First-principles data

Crystal; Symmetry; Theory; Result; experiment
ThMnPdGe2; I-4m2; r2SCAN meta-GGA; "ρ 9.44 g/cc; cohesive energy of the solid 4.93 eV/atom; density of states at the Fermi level 0.405 per eV per atom"; -
TaVCr; Imma; r2SCAN meta-GGA; "ρ 11.00 g/cc; cohesive energy of the solid 5.47 eV/atom; density of states at the Fermi level 0.44 per eV per atom"; -
hafnium trisulfide; P2₁/m; r2SCAN+D3; ρ 5.59 g/cc; density 5.7 g/cm³
Rh₃Cd₂Ge; P-3m1; r2SCAN meta-GGA; "ρ 10.93 g/cc; energy above the lowest-energy combination of other phases 43 meV/atom; cohesive energy of the solid 4.00 eV/atom; density of states at the Fermi level 0.19 per eV per atom"; -
lithium metagermanate; Pnma; r2SCAN meta-GGA; "ρ 3.49 g/cc; energy above the lowest-energy combination of other phases 12 meV/atom; cohesive energy of the solid 4.71 eV/atom"; Li2GeO3 (Cmc21): density 3.53 g/cm³ (294 K)
Cu₂Fe₃S₁₀; P2/m; DFT (PBE); "ρ 4.28 g/cc; energy above the lowest-energy combination of other phases 64 meV/atom; cohesive energy of the solid 3.80 eV/atom; density of states at the Fermi level 0.39 per eV per atom"; -
YAgSn2; P4/mmm; r2SCAN meta-GGA; "ρ 7.68 g/cc; energy above the lowest-energy combination of other phases 65 meV/atom; cohesive energy of the solid 3.81 eV/atom; density of states at the Fermi level 0.41 per eV per atom"; -
RbAuCl₂; I4/mcm; r2SCAN+rVV10; "ρ 5.10 g/cc; energy above the lowest-energy combination of other phases 38 meV/atom; cohesive energy of the solid 3.14 eV/atom"; -